Computed values

crystal & symmetry & case & method & surface electron affinity [eV] & measured \\
\hline
ZrCuSiAs-type MnLaAsO & P4/nmm & (102)-oriented surface, outermost layer MnO, subsurface As, from the bulk band edges & r²SCAN & 2.75 & - \\
E-type Gd$_2$Si$_2$O$_7$ & Pnma & (100)-oriented surface, outermost layer Si, subsurface 2 O, from the bulk band edges & r²SCAN & 1.89 & - \\
Zn$_3$CdMgTe$_5$ & Imm2 & (100)-oriented surface, 6.6 Å film & MS0 & 3.46 & - \\
FeLi$_2$Br$_4$ & Cmmm & (010)-oriented surface, outermost layer a half layer of FeBr$_2$, subsurface Br, from the bulk band edges & r²SCAN+U & 3.33 & - \\
AlScSr$_2$Se$_5$ & Cmc2$_1$ & (010)-oriented surface, outermost layer a half layer of Se, subsurface Se, from the bulk band edges & r²SCAN+rVV10 & 4.46 & - \\
NASICON-type BaTi$_4$P$_6$O$_{24}$ & - & (10$\bar{1}$4)-oriented surface, outermost layer Ti$_2$O$_4$, subsurface O, from the bulk band edges & r²SCAN & 4.55 & - \\
Ca(H$_2$PO$_4$)$_2$·H$_2$O & P$\bar{1}$ & ($\bar{1}$23)-oriented surface, outermost layer H, subsurface H (out of CaH$_4$O$_5$), O (out of HPO$_2$), H$_2$O (out of CaH$_4$O$_5$), O (out of PO$_2$), PO (out of PO$_2$), H, CaH$_2$O$_4$ (out of CaH$_4$O$_5$), HPO (out of HPO$_2$), HPO$_2$, CaH$_3$O$_5$ (out of CaH$_4$O$_5$) and PO$_2$, from the bulk band edges & HSE & 0.48 & - \\
SrRuF6 & P-1 & (10-1) surface, ending in F over F and F, from the bulk band edges & r²SCAN & 6.21 & - \\
MoCr$_2$Sr$_3$O$_9$ & P$\bar{3}$m1 & (10$\bar{1}$1)-oriented surface, outermost layer a half layer of SrO, subsurface CrO$_2$, SrO and MoO$_2$, from the bulk band edges & HSE & 2.95 & - \\
Zr3TiO8 & I-42m & (101) surface, ending in O over Zr, from the bulk band edges & HSE & 2.21 & - \\
ilmenite-type ZnSiO$_3$ & - & (0001)-oriented surface, outermost layer Zn, subsurface 3 O, from the bulk band edges & HSE & 0.92 & - \\
PbS$_3$ & P2$_1$/m & (102)-oriented surface, outermost layer Pb (out of PbS), subsurface S (out of PbS) and S, from the bulk band edges & r²SCAN+rVV10 & 4.12 & - \\
SrCaZnSb2 & Cmc21 & (010) surface, ending in Sr over Sb, from the bulk band edges & HSE & 2.09 & - \\
MoBaO$_4$ & C2/m & (001)-oriented surface, outermost layer O (out of BaO$_3$), subsurface O, from the bulk band edges & r²SCAN & 3.56 & - \\
SiP2O7 & P63/m & (0001) surface, ending in half a plane of Si over 3 O, from the bulk band edges & HSE & 2.85 & - \\
zinc-blende AlAs & F-43m & (110) surface, 6.0 Å film & PBEsol+SOC & 5.06 & AlAs (F-43m): surface electron affinity 3.5 eV (300 K) \\
Rb4Fe2O5 & C2/c & (11-1) surface, ending in RbO over Rb, from the bulk band edges & r²SCAN+U & 0.23 & - \\
FeCaOSe & Cmc2$_1$ & (130)-oriented surface, outermost layer O, subsurface Fe, from the bulk band edges & r²SCAN & 2.68 & - \\
antifluorite Be$_2$C & - & (111)-oriented surface, outermost layer Be, subsurface C, from the bulk band edges & r²SCAN & 1.87 & - \\
OsSbS & P2$_1$/c & (100)-oriented surface, outermost layer Sb, subsurface Os, from the bulk band edges & HSE & 3.29 & - \\
Li5La5Si4N12 & P-4b2 & (110) surface, ending in half a plane of La4N4 over N, from the bulk band edges & HSE & 0.36 & - \\
Ba$_3$P$_2$O & Pbam & (110)-oriented surface, outermost layer Ba, subsurface Ba and P, from the bulk band edges & HSE & 0.89 & - \\
Sn$_2$Te$_5$ & C2/m & (001)-oriented surface, outermost layer a half layer of Te, subsurface Te and Sn, from the bulk band edges & r²SCAN+rVV10 & 4.51 & - \\
CdS & R3m & (01$\bar{1}$2)-oriented surface, outermost layer a half layer of S, subsurface Cd, from the bulk band edges & r²SCAN+rVV10 & 5.24 & CdS (P63mc): surface electron affinity 4.5 eV \\
PbBa$_4$At$_4$ & C2/m & (001)-oriented surface, 10.6 Å film & WC & 2.81 & - \\
SnPtTe & P2$_1$3 & (100)-oriented surface, outermost layer SnTe, subsurface 2 Pt, from the bulk band edges & HSE & 4.63 & - \\
Na2PdCl4 & P4/ncc & (100) surface, ending in Cl over Na, from the bulk band edges & HSE & 3.43 & - \\
hexagonal BiK$_3$ & P6$_3$/mmc & (0001)-oriented surface, 10.9 Å film & r²SCAN & 1.80 & - \\
orthorhombic BiF$_3$ & - & (011)-oriented surface, outermost layer F, subsurface Bi, from the bulk band edges & HSE & 2.03 & - \\
Cs$_2$GeCl$_6$ & Fm$\bar{3}$m & (331)-oriented surface, outermost layer 2 Cl, subsurface CsCl, from the bulk band edges & r²SCAN+rVV10 & 4.76 & - \\
ReBa$_2$O$_5$ & Pnma & (100)-oriented surface, outermost layer BaO$_2$ (out of BaReO$_2$), subsurface O, Re (out of BaReO$_2$) and BaO, from the bulk band edges & r²SCAN & 2.26 & - \\
Al2WO6 & P42/mnm & (001) surface, ending in AlO2 over WO2, from the bulk band edges & r²SCAN & 3.62 & - \\